DFT results

[HSE06 + SOC] La2 Mo2 O9 in P1, positive charge carriers (holes): Seebeck coefficient at 300 K and a carrier concentration of 1e+18 cm⁻³ = 684 μV K⁻¹, Seebeck coefficient at 300 K and a carrier concentration of 1e+19 cm⁻³ = 485 μV K⁻¹, Seebeck coefficient at 300 K and a carrier concentration of 1e+20 cm⁻³ = 288 μV K⁻¹, Seebeck coefficient at 300 K and a carrier concentration of 1e+21 cm⁻³ = 90 μV K⁻¹